Simulation summary

compound; space group; case; theory; cell volume per atom [Å³ per atom]
Ca2MgBe6Al3As9; P63; -; r2SCAN; 18.8
Y2ZrSb3; I4/mmm; -; r²SCAN+rVV10; 27.7
Ra2MnWO6; Fm-3m; -; r²SCAN+U; 14.5
ordered SnS1.75Te0.25; Pm; -; r²SCAN+D3(BJ); 24.4
Sc13Zr3; Amm2; -; r2SCAN; 24.6
Nb2Br8Cl; P-1; -; r²SCAN+rVV10; 32.8
Er2Mn3Ru4B6; R-3m; -; r2SCAN; 12.3
Sc3Co2Ga; P4/mmm; non-spin-polarized; BEEF-vdW; 16.5
PdAs2O6 (palladium metaarsenate); P-31m; -; r2SCAN; 10.6
Sr2Pd3As3; Immm; -; r2SCAN; 21.1
Zr2CBi; P63/mmc; -; r2SCAN; 18.8
Ca2CdAsP; Cmc21; -; r²SCAN+rVV10; 24.3
C7H9AgF4O4S2; P-1; -; r²SCAN+rVV10; 10.6
TlIn2I3; P21/m; -; r²SCAN+rVV10; 36.9
MgInGaO4; R3m; -; r2SCAN; 11.6
ordered TiNiGe0.25Si0.75; Pm; -; PBEsol; 13.0